compound & symmetry & system & functional & result \\
\hline
NbW2 & I4/mmm & - & DFT (PBEsol) & a 3.184 Å; lattice parameter c 9.598 Å; D$_{calc}$ 15.72 g/cm3; average distance from each atom to its closest neighbor 2.744 Å \\
tetragonal VCd$_{3}$ & I4/mmm, no. 139 & cell parameters taken from VAl$_{3}$ & WC & magnetic moment per atom 0.58 Bohr magnetons per atom \\
hexagonal tungsten carbide & P$\bar{6}$m2, no. 187 & +1% biaxial strain parallel to (0001) & SevenNet-0 (machine-learned potential) & min. optical phonon freq. at Γ (imag. as negative) 393.6 cm-1 \\
A15 Zr$_{3}$Au & - & - & DFT (PBEsol) & resistivity ρ at 300 K 47.1 uOhm cm \\
monoclinic K$_{2}$(HTeO$_{3}$)$_{2}$·H$_{2}$O & P2$_{1}$, no. 4 & NSP calculation & r2SCAN+rVV10 & calculated E$_{g}$ (direct) 3.46 eV \\
orthorhombic RbTaOCl$_{4}$ & Pmn2$_{1}$, no. 31 & - & r2SCAN+rVV10 & ΔH$_{f}$ -2.19 eV per atom \\
tetragonal Nd$_{12}$Fe$_{2}$Cd$_{2}$In & I4/mmm, no. 139 & - & DFT (PBE) & ΔH$_{f}$ -0.10 eV per atom \\
cubic U$_{3}$Ni$_{20}$B$_{6}$ & Fm$\bar{3}$m, no. 225 & - & DFT (r2SCAN) & D$_{calc}$ 10.55 g/cm3; E$_{coh}$ 5.36 eV per atom; electronic density of states at the Fermi level N(E$_{F}$) 0.70 per eV per atom \\
cubic Zr$_{4}$NbZn$_{3}$ & Im$\bar{3}$m, no. 229 & - & PBEsol, Reuss's bound at 300 K & B$_{R}$ (300 K, PBEsol) 115.5 GPa \\
tetragonal Pd$_{5}$CdAs & P4/mmm, no. 123 & - & DFT (r2SCAN) & D$_{calc}$ 10.57 g/cm3; E$_{coh}$ 3.91 eV per atom; electronic density of states at the Fermi level N(E$_{F}$) 0.295 per eV per atom \\
tetragonal BaRe$_{2}$P$_{2}$ & I4/mmm, no. 139 & - & DFT (r2SCAN) & D$_{calc}$ 9.28 g/cm3; energy relative to competing phases 48 meV atom⁻¹; E$_{coh}$ 5.41 eV per atom; electronic density of states at the Fermi level N(E$_{F}$) 0.62 per eV per atom \\
KNaTe & Pnma & (001) surface, 18.8 Å film & MS2 & calculated band gap 2.27 eV \\
tetragonal Sr$_{2}$Sb & I4/mmm, no. 139 & - & DFT (PBEsol) & ΔH$_{f}$ -0.89 eV per atom \\
tetragonal lutetium pyrogermanate & - & - & DFT (r2SCAN) & D$_{calc}$ 7.29 g/cm3; energy relative to competing phases 18 meV atom⁻¹; E$_{coh}$ 6.12 eV per atom \\
NaMg2Pd2Pt & Cmmm & - & DFT (r2SCAN) & magnetic moment per atom 0.00 Bohr magnetons per atom \\
tetragonal TbH$_{4}$ & I4/mmm, no. 139 & - & DFT (r2SCAN) & D$_{calc}$ 7.08 g/cm3; energy relative to competing phases 381 meV atom⁻¹; electronic density of states at the Fermi level N(E$_{F}$) 0.18 per eV per atom \\